First-principles data

1. Pd2O [Pn-3m]: r²SCAN conventional cell volume 89.58 Å³, number of atoms in the cell 6, volume per atom 14.93 Å³
2. Sr$_2$CoO$_3$ [C2/m]: r²SCAN cell volume (Z = 4) 346.6 Å³
3. SrYAl$_4$ [F$\bar{4}$3m]: r²SCAN conventional cell volume (24 atoms) 519.1 Å³, volume per atom 21.63 Å³
4. WSiO$_4$ [Pnc2]: AM05 volume of the unit cell (Z = 2) 111.1 Å³
5. niningerite (magnesium sulfide): LDA unit cell volume 134.8 Å³, number of atoms in the cell 8, volume per atom 16.85 Å³
6. KYHgTe$_3$ [Cmcm]: r2SCAN+rVV10 volume of the unit cell 804.0 Å³, number of formula units Z 4, volume per atom 33.50 Å³
7. manganese(II) iodide (MnI$_2$) [C2/m]: LDA conventional cell volume (6 atoms) 185.3 Å³
8. arsenic triselenide (As$_2$Se$_3$) [P2$_1$/c]: SevenNet-0+D3(BJ) (machine-learned potential) unit cell volume 467.1 Å³, number of formula units Z 4, volume per atom 23.36 Å³
9. K$_2$CoO$_2$F [P$\bar{3}$m1]: r²SCAN cell volume (6 atoms) 75.21 Å³
10. InGaSb2 [Cm]: PET-OMat-S (machine-learned potential) cell volume 211.1 Å³, number of atoms in the cell 8
11. Ag$_7$Ga$_3$ [C2/m]: HSE06 volume of the unit cell (20 atoms) 345.1 Å³
12. Cu$_2$BaNb$_2$O$_7$ [I4/mmm]: r²SCAN volume of the conventional unit cell 308.9 Å³, number of atoms in the cell 24, volume per atom 12.87 Å³
13. Zr$_3$RuB$_7$ [Cmcm]: r²SCAN unit cell volume (Z = 4) 455.4 Å³
14. TlTe$_3$ [Cmcm]: r2SCAN+rVV10 unit cell volume (16 atoms) 570.1 Å³
15. Gd$_2$S$_2$Te [I4/mmm]: PET-OMat-S (machine-learned potential) volume of the unit cell (Z = 2) 275.2 Å³
16. C14 NbFe$_2$: r2SCAN0 conventional cell volume 174.1 Å³, number of formula units Z 4
17. RuIn$_3$ [P4$_2$/mnm]: PBE+D3 unit cell volume 358.1 Å³, number of formula units Z 4
18. CuIn2PSe2 [I-4m2]: r2SCAN+SOC unit-cell volume (12 atoms) 299.6 Å³
19. K$_4$AuI$_2$Cl [Cmmm]: r²SCAN cell volume V (16 atoms) 639.1 Å³
20. ZnAl2Te4 [I-4]: r²SCAN cell volume (14 atoms) 435.1 Å³
21. KNaTiO$_2$(O$_2$) [Cc]: HSE06 cell volume V (Z = 4) 378.3 Å³
22. chalcostibite copper antimony disulfide: r²SCAN cell volume V (Z = 4) 335.8 Å³, volume per atom 20.99 Å³
23. ScAsTe [Pnma]: r²SCAN volume of the unit cell (Z = 4) 270.7 Å³, volume per atom 22.56 Å³
24. V$_2$ReCo [P4$_2$/mmc]: r²SCAN cell volume V (8 atoms) 103.4 Å³, volume per atom 12.92 Å³
25. YGaN$_2$ [P3m1]: LDA unit cell volume (Z = 1) 56.91 Å³
26. bismuth zinc titanate (Bi$_2$ZnTiO$_6$) [Pc]: r²SCAN cell volume 274.8 Å³, number of atoms in the cell 20, volume per atom 13.74 Å³
27. Hf$_3$Se$_2$Te$_4$ [P$\bar{3}$m1]: optB88-vdW cell volume (Z = 1) 266.5 Å³
28. Ga$_4$SbAs$_3$ [P$\bar{4}$3m]: PBEsol unit cell volume 195.0 Å³, number of formula units Z 1, volume per atom 24.38 Å³
29. NbS$_2$H [R3m]: LDA unit cell volume (hexagonal axes, 12 atoms) 170.8 Å³, volume per atom 14.23 Å³
30. FrRuF$_6$ [R$\bar{3}$]: r²SCAN volume of the unit cell (hexagonal axes, 24 atoms) 443.5 Å³
31. VMoB$_2$ [Amm2]: PBEsol volume of the conventional unit cell (Z = 2) 76.12 Å³
32. MnFeZn$_2$ [Fm$\bar{3}$m]: r²SCAN conventional cell volume 213.6 Å³, number of atoms in the cell 16